crystal	symmetry	functional	result
marcasite-type OsP2	-	r2SCAN+rVV10	cell volume (Z = 2) 88.20 Å³; volume per atom 14.70 Å³
CaIn2Se4	Fd-3m, cubic	PET-OMat-S (machine-learned potential)	cell volume 1648 Å³; number of atoms in the cell 56; volume per atom 29.43 Å³
SrGaH4I	C2/m, monoclinic	r2SCAN meta-GGA	cell volume 524.7 Å³; number of atoms in the cell 28; volume per atom 18.74 Å³
In2PCl	P-6m2, hexagonal	rev-vdW-DF2	cell volume (8 atoms) 276.4 Å³